Simulation summary

ScTiCu4GaAl (space group P4/mmm) | DFT-r2SCAN | mean Bader charge (Sc): 1.49 e | mean Bader charge (Ti): 1.35 e | mean Bader charge (Cu): -0.90 e | mean Bader charge (Ga): -0.13 e | mean Bader charge (Al): 0.91 e
ZnCuYAs2 (space group P3m1, no. 156) | DFT-r2SCAN | mean Bader charge (Y): 1.80 e | mean Bader charge (Cu): 0.18 e | mean Bader charge (Zn): 0.59 e | mean Bader charge (As): -1.29 e
ZrLaF7 (space group P21, no. 4) | DFT-r2SCAN | mean Bader charge (La): 2.44 e | mean Bader charge (Zr): 2.91 e | mean Bader charge (F): -0.76 e
BaCa2Mg9 (space group R-3m) | DFT-r2SCAN | mean Bader charge (Ba): 1.04 e | mean Bader charge (Ca): 1.27 e | mean Bader charge (Mg): -0.40 e
CuZnSeS (space group R3m) | DFT-r2SCAN | mean Bader charge (Cu): 0.63 e | mean Bader charge (Zn): 0.83 e | mean Bader charge (Se): -0.71 e | mean Bader charge (S): -0.75 e
C15H13Br2ClN2O3 (space group P-1, no. 2) | r²SCAN+rVV10 | mean Bader charge (C): 0.21 e | mean Bader charge (H): 0.20 e | mean Bader charge (O): -1.21 e | mean Bader charge (N): -0.85 e | mean Bader charge (Br): -0.07 e | mean Bader charge (Cl): -0.25 e
YMg2CBi (space group P4/mmm, no. 123) | DFT-r2SCAN | mean Bader charge (Y): 1.73 e | mean Bader charge (Mg): 1.60 e | mean Bader charge (C): -2.86 e | mean Bader charge (Bi): -2.07 e
Ba8PtGa2 (space group C2/m) | DFT-r2SCAN | mean Bader charge (Ba): 0.79 e | mean Bader charge (Pt): -2.24 e | mean Bader charge (Ga): -2.05 e
Rh4LaAs3 (space group P4/mmm, no. 123) | DFT-r2SCAN | mean Bader charge (La): 1.56 e | mean Bader charge (Rh): -0.22 e | mean Bader charge (As): -0.23 e
CoNi2Ge (space group P4/mmm, no. 123) | DFT-r2SCAN | mean Bader charge (Ni): -0.13 e | mean Bader charge (Co): 0.15 e | mean Bader charge (Ge): 0.12 e
Au2Pd5Ni (space group Pbam, no. 55) | DFT-r2SCAN | mean Bader charge (Ni): 0.51 e | mean Bader charge (Pd): -0.01 e | mean Bader charge (Au): -0.22 e
In6ZnMg10 (space group P-31m, no. 162) | DFT-r2SCAN | mean Bader charge (Mg): 1.44 e | mean Bader charge (Zn): -1.56 e | mean Bader charge (In): -2.14 e
ZrGe2 (space group Fddd, no. 70) | DFT-r2SCAN | mean Bader charge (Zr): 1.40 e | mean Bader charge (Ge): -0.70 e
KCa2(HPO4)(H2PO4)3·2H2O (space group P1, no. 1) | DFT-r2SCAN | mean Bader charge (K): 0.90 e | mean Bader charge (Ca): 1.69 e | mean Bader charge (H): 0.65 e | mean Bader charge (P): 3.87 e | mean Bader charge (O): -1.50 e
Nb9MoO25 (space group C2) | r²SCAN+U | mean Bader charge (Nb): 2.87 e | mean Bader charge (Mo): 2.81 e | mean Bader charge (O): -1.14 e
Na2CdGeF8 (space group Cmmm) | DFT-r2SCAN | mean Bader charge (Na): 0.91 e | mean Bader charge (Cd): 1.50 e | mean Bader charge (Ge): 2.80 e | mean Bader charge (F): -0.77 e
Mn2NiTe4 (space group Fd-3m, no. 227) | DFT-r2SCAN | mean Bader charge (Ni): 0.17 e | mean Bader charge (Mn): 0.91 e | mean Bader charge (Te): -0.50 e
AgPd5Ge2 (space group Immm, no. 71) | DFT-r2SCAN | mean Bader charge (Pd): -0.21 e | mean Bader charge (Ag): 0.07 e | mean Bader charge (Ge): 0.50 e
AuPdCa2 (space group P4/mmm, no. 123) | DFT-r2SCAN | mean Bader charge (Ca): 1.36 e | mean Bader charge (Pd): -1.39 e | mean Bader charge (Au): -1.34 e
NiCu7Zn4 (space group P-1) | DFT-r2SCAN | mean Bader charge (Ni): -0.19 e | mean Bader charge (Cu): -0.08 e | mean Bader charge (Zn): 0.19 e
Y3Cu2In (space group P4/mmm) | DFT-r2SCAN | mean Bader charge (Y): 1.49 e | mean Bader charge (Cu): -1.56 e | mean Bader charge (In): -1.35 e
BiSn2In2 (space group P-3m1, no. 164) | r²SCAN+rVV10 | mean Bader charge (In): 0.09 e | mean Bader charge (Sn): -0.04 e | mean Bader charge (Bi): -0.11 e
VTi2Mg3N6 (space group P-1, no. 2) | DFT-r2SCAN | mean Bader charge (Mg): 1.72 e | mean Bader charge (Ti): 2.05 e | mean Bader charge (V): 1.88 e | mean Bader charge (N): -1.86 e
InNa3Cs2O4 (space group P21/c, no. 14) | DFT-r2SCAN | mean Bader charge (Cs): 0.78 e | mean Bader charge (Na): 0.85 e | mean Bader charge (In): 1.65 e | mean Bader charge (O): -1.44 e
CuRhBa2 (space group P63/mmc, no. 194) | r²SCAN+rVV10 | mean Bader charge (Ba): 0.81 e | mean Bader charge (Rh): -1.16 e | mean Bader charge (Cu): -0.45 e
C15H11N3O3 (space group Cc, no. 9) | r²SCAN+rVV10 | mean Bader charge (C): 0.18 e | mean Bader charge (O): -0.76 e | mean Bader charge (N): -0.77 e
SnMn5Cl12 (space group C2/m, no. 12) | r²SCAN+U+rVV10 | mean Bader charge (Mn): 1.45 e | mean Bader charge (Sn): 1.33 e | mean Bader charge (Cl): -0.72 e
C13H12F3NO2 (space group P21, no. 4) | r²SCAN+rVV10 | mean Bader charge (C): 0.36 e | mean Bader charge (H): 0.07 e | mean Bader charge (O): -1.19 e | mean Bader charge (N): -1.19 e | mean Bader charge (F): -0.68 e
Rh2HfAl (space group P4/mmm) | DFT-r2SCAN | mean Bader charge (Rh): -1.68 e | mean Bader charge (Hf): 1.69 e | mean Bader charge (Al): 1.66 e
PbAg2K3F9 (space group P-3m1, no. 164) | DFT-r2SCAN | mean Bader charge (K): 0.91 e | mean Bader charge (Ag): 1.05 e | mean Bader charge (Pb): 1.94 e | mean Bader charge (F): -0.75 e
Zn3Al (space group P4/mmm) | DFT-r2SCAN | mean Bader charge (Zn): -0.15 e | mean Bader charge (Al): 0.44 e
Zn3Sr2Si (space group Fmmm, no. 69) | DFT-r2SCAN | mean Bader charge (Sr): 1.36 e | mean Bader charge (Zn): -0.53 e | mean Bader charge (Si): -1.15 e